First-principles data

According to r2SCAN meta-GGA, Li2PaPt2 [R-3m] has a states at Fermi level with spin-orbit coupling of 0.65 per eV per atom.

At the r2SCAN+rVV10 level, intermetallic Ba4RhAuZn2 [P-6m2] shows a states at Fermi level with spin-orbit coupling of 0.58 per eV per atom.

At the r2SCAN meta-GGA level, intermetallic Hf4ZrCu [P4/mmm] shows a states at Fermi level with spin-orbit coupling of 0.94 per eV per atom and a cohesive energy with spin-orbit coupling of 5.63 eV/atom.

At the r2SCAN+rVV10 level, SbSe2 [R-3m] shows a states at Fermi level with spin-orbit coupling of 0.63 per eV per atom.

At the r2SCAN meta-GGA level, strontium lanthanum platinum boride (SrLaPt8B2) [P6/mmm] shows a states at Fermi level with spin-orbit coupling of 0.29 per eV per atom.

According to r2SCAN meta-GGA, HfZr3As2P2 [P3m1] has a states at Fermi level with spin-orbit coupling of 0.26 per eV per atom.

At the r2SCAN meta-GGA level, calcium platinum nitride (Ca3PtN) [Pnma] shows a states at Fermi level with spin-orbit coupling of 0.61 per eV per atom and a cohesive energy with spin-orbit coupling of 4.10 eV/atom.

At the r2SCAN meta-GGA level, intermetallic Ti2Ir3Ga2 [R-3m] shows a states at Fermi level with spin-orbit coupling of 0.27 per eV per atom.

According to r2SCAN meta-GGA, hafnium gold carbide (Hf7AuC5) [Cmcm] has a states at Fermi level with spin-orbit coupling of 0.26 per eV per atom.

According to r2SCAN+rVV10, barium palladium antimonide (Ba2Pd5Sb4) [Fmmm] has a states at Fermi level with spin-orbit coupling of 0.35 per eV per atom.

At the r2SCAN meta-GGA level, scandium telluride (Sc3Te) [P2_1/m] shows a states at Fermi level with spin-orbit coupling of 0.55 per eV per atom.

According to r2SCAN meta-GGA, intermetallic WMo [Fd-3m] has a states at Fermi level with spin-orbit coupling of 0.48 per eV per atom.

At the r2SCAN meta-GGA level, intermetallic CaLa2Rh4Sn3 [P-4m2] shows a states at Fermi level with spin-orbit coupling of 0.66 per eV per atom.

At the r2SCAN meta-GGA level, intermetallic Ca2Au2Ga [Immm] shows a states at Fermi level with spin-orbit coupling of 0.51 per eV per atom.

According to r2SCAN meta-GGA, intermetallic Zr3Pt5 [P4/mmm] has a states at Fermi level with spin-orbit coupling of 0.40 per eV per atom and a cohesive energy with spin-orbit coupling of 6.41 eV/atom.

According to r2SCAN meta-GGA, intermetallic TiFePt6 [P4/mmm] has a states at Fermi level with spin-orbit coupling of 0.49 per eV per atom and a cohesive energy with spin-orbit coupling of 5.63 eV/atom.

At the r2SCAN meta-GGA level, intermetallic Nb2W3Mo2 [C2/m] shows a states at Fermi level with spin-orbit coupling of 0.44 per eV per atom.

At the r2SCAN meta-GGA level, intermetallic LaAu2ZnGa [I-4m2] shows a states at Fermi level with spin-orbit coupling of 0.61 per eV per atom.

At the r2SCAN meta-GGA level, silver copper tin selenide (Ag4CuSn3Se8) [C2/m] shows a states at Fermi level with spin-orbit coupling of 0.29 per eV per atom.

According to r2SCAN+rVV10, Bi3Te2Se2 [C2/m] has a states at Fermi level with spin-orbit coupling of 0.35 per eV per atom.

At the r2SCAN meta-GGA level, intermetallic Hf2CuAl [Amm2] shows a states at Fermi level with spin-orbit coupling of 0.85 per eV per atom and a cohesive energy with spin-orbit coupling of 5.16 eV/atom.

According to r2SCAN meta-GGA, intermetallic LaIrZn2Al [Imm2] has a states at Fermi level with spin-orbit coupling of 0.52 per eV per atom and a cohesive energy with spin-orbit coupling of 3.91 eV/atom.

At the r2SCAN+U level, actinium copper manganese oxide (Ac4Cu3MnO12) [Im-3m] shows a states at Fermi level with spin-orbit coupling of 0.08 per eV per atom.

At the r2SCAN meta-GGA level, PdAuZnAl [P4mm] shows a states at Fermi level with spin-orbit coupling of 0.26 per eV per atom.